{"compound": "Al1 Ga1 In1 P4 Sb1", "space_group": "Pm, No. 6", "method": "DFT-LDA", "cell volume V [Å³]": 179.3, "number of formula units Z": 1}
{"compound": "Sc4MgP4S", "space_group": "I4/mmm", "method": "r2SCAN meta-GGA", "cell volume V (Z = 2) [Å³]": 373.6}
{"compound": "N4 P1 Sc1 Zn2", "space_group": "I-4, No. 82", "method": "HSE06 hybrid DFT", "cell volume V [Å³]": 182.1, "number of atoms in the cell": 16}
{"compound": "Fe1 Hf1 Rh2", "space_group": "I4/mmm, No. 139", "method": "r2SCAN meta-GGA", "cell volume V (8 atoms) [Å³]": 121.7}
{"compound": "ordered CdS0.75Te0.25", "space_group": "Pmm2, No. 25", "method": "DFT (PBEsol)", "cell volume V (8 atoms) [Å³]": 213.2}
{"compound": "Cd1 Pb2 Sn4 Te8 Zn1", "space_group": "Fmmm, No. 69", "method": "SOGGA", "cell volume V [Å³]": 1887, "number of atoms in the cell": 64}
{"compound": "antiferrodistortive STO", "method": "rigid-ion Morse (force field)", "remark": "doubtful", "cell volume V [Å³]": 241.5, "number of atoms in the cell": 20, "volume per atom [Å³]": 12.07}
{"compound": "Si1 Sn3", "space_group": "P-4m2, No. 115", "method": "DFT (PBE)", "cell volume V [Å³]": 128.6, "number of formula units Z": 1, "volume per atom [Å³]": 32.16}
{"compound": "In4Al3P6As", "space_group": "R3m", "method": "r2SCAN+D3(BJ)-ATM", "cell volume V (hexagonal axes) [Å³]": 988.9, "number of formula units Z": 3}
{"compound": "Ga2 In2 P3 Sb1", "space_group": "Pm, No. 6", "method": "SevenNet-0 (machine-learned potential)", "cell volume V [Å³]": 202.7, "number of formula units Z": 1}
{"compound": "wurtzite boron phosphide", "space_group": "P63mc, No. 186", "method": "DFT (PBEsol)", "cell volume V [Å³]": 46.20, "number of formula units Z": 2, "volume per atom [Å³]": 11.55}
{"compound": "Ir1 Mo1", "space_group": "P4/mmm, No. 123", "method": "r2SCAN meta-GGA", "cell volume V [Å³]": 29.51, "number of atoms in the cell": 2}
{"compound": "Ba1 O6 Sr1 Ti1 Zr1", "space_group": "F-43m, No. 216", "method": "rigid-ion Morse (force field)", "cell volume V [Å³]": 537.4, "number of formula units Z": 4}
{"compound": "Al4 Cd1 Ir4 Rh4 Zn3", "space_group": "P-43m, No. 215", "method": "DFT (PBEsol)", "cell volume V [Å³]": 217.6, "number of atoms in the cell": 16}
{"compound": "Ca2 Ce1 Nb1 O6", "space_group": "Pc, No. 7", "method": "r2SCAN+U", "cell volume V (Z = 2) [Å³]": 270.6}
{"compound": "Ca4 Se1 Sr2 Te5", "space_group": "C2/m, No. 12", "method": "DFT (PBEsol)", "cell volume V [Å³]": 763.5, "number of atoms in the cell": 24}
{"compound": "As4 Cs4 Ni1 Pd1", "space_group": "C2/m, No. 12", "method": "PET-OMat-S (machine-learned potential)", "cell volume V [Å³]": 692.7, "number of atoms in the cell": 20}
{"compound": "cobalt monoboride", "space_group": "I41/amd, No. 141", "method": "HSE06 hybrid DFT", "cell volume V [Å³]": 120.4, "number of formula units Z": 8}
{"compound": "Br6 Nb1 Rb1", "space_group": "F-43m, No. 216", "method": "r2SCAN+rVV10", "cell volume V (32 atoms) [Å³]": 1129, "volume per atom [Å³]": 35.29}
{"compound": "Ge2 Pb1 Si5", "space_group": "I-42m, No. 121", "method": "DFT (PBEsol)", "cell volume V (16 atoms) [Å³]": 362.1, "volume per atom [Å³]": 22.63}
{"compound": "I1 Na1 O6 Pb2", "space_group": "Fm-3m, No. 225", "method": "MACE-MPA-0 (machine-learned potential)", "cell volume V (Z = 4) [Å³]": 567.7}
{"compound": "Al5 Cu1 Ti2", "space_group": "Cmmm, No. 65", "method": "EAM (force field)", "cell volume V [Å³]": 261.8, "number of atoms in the cell": 16, "volume per atom [Å³]": 16.36}
{"compound": "In1 Sr8 Zn2", "space_group": "C2/m, No. 12", "method": "r2SCAN meta-GGA", "cell volume V (22 atoms) [Å³]": 909.3}
{"compound": "SnGe2S2Te", "space_group": "P3m1", "method": "DFT (PBE)", "cell volume V (6 atoms) [Å³]": 150.0}
{"compound": "Nb2Si2CGe3", "space_group": "Amm2", "method": "DFT (PBE)", "cell volume V [Å³]": 308.7, "number of formula units Z": 2}
{"compound": "ZrPtO4", "space_group": "I41md", "method": "HSEsol", "cell volume V [Å³]": 276.9, "number of formula units Z": 4}
{"compound": "NiAg", "space_group": "R-3m", "method": "EAM (force field)", "cell volume V (hexagonal axes, Z = 3) [Å³]": 87.30}
{"compound": "Fe4O7", "space_group": "C2/c", "method": "r2SCAN+U", "cell volume V [Å³]": 450.6, "number of atoms in the cell": 44}
{"compound": "cubic zirconium dioxide", "space_group": "Fm-3m, No. 225", "method": "r2SCAN meta-GGA", "cell volume V [Å³]": 131.8, "number of formula units Z": 4, "volume per atom [Å³]": 10.98}
{"compound": "tungsten disulfide", "space_group": "P63/mmc, No. 194", "method": "SevenNet-l3i5+D3(BJ) (machine-learned potential)", "cell volume V [Å³]": 105.1, "number of formula units Z": 2}
{"compound": "Ag2CdGeTe4", "space_group": "I-42m", "method": "rev-vdW-DF2", "cell volume V [Å³]": 517.3, "number of atoms in the cell": 16, "volume per atom [Å³]": 32.33}
{"compound": "zirconium germanate", "space_group": "P21/c, No. 14", "method": "r2SCAN meta-GGA", "cell volume V [Å³]": 131.8, "number of formula units Z": 2}